Calculated properties

r²SCAN predicts that Ga5CuRh6 in Cmmm has a unit cell volume of 320.2 Å³ and a number of atoms in the cell of 24.
PET-OMat-S (machine-learned potential) predicts that AuCuAgI2Br2 in C2 (remark: doubtful: it relaxed to a cell whose proportions differ from the given one's by over 8%) has a unit cell volume of 455.6 Å³, a number of formula units Z of 2 and a volume per atom of 32.54 Å³.
r²SCAN gives ZnF2 in Fm-3m a unit cell volume (Z = 4) of 124.5 Å³.
r²SCAN gives Ga3Al3PAs2Sb3 in Cm a unit cell volume (Z = 2) of 611.2 Å³.
PBEsol gives InGaO3 in Cm a unit cell volume (20 atoms) of 239.7 Å³.
HSE06 gives ScBN2 in P3m1 a unit cell volume of 40.58 Å³ and a number of atoms in the cell of 4.
PBEsol predicts that NbN in P63mc has a unit cell volume (4 atoms) of 51.52 Å³.
r²SCAN predicts that KScCr2O8 in P-3m1 has a unit cell volume of 193.8 Å³ and a number of atoms in the cell of 12.
HSE06 gives WTa4 in R-3m a unit cell volume (hexagonal axes, Z = 3) of 263.8 Å³.
r²SCAN predicts that In3SbS3 in Cm has a unit cell volume of 435.9 Å³, a number of atoms in the cell of 14 and a volume per atom of 31.14 Å³.
r2SCAN+rVV10 predicts that RbNa2NpBr6 in R3 has a unit cell volume (hexagonal axes) of 1014 Å³, a number of formula units Z of 3 and a volume per atom of 33.80 Å³.
HSE06 gives RbAu3Se2 in P-3m1 a unit cell volume (Z = 1) of 192.2 Å³.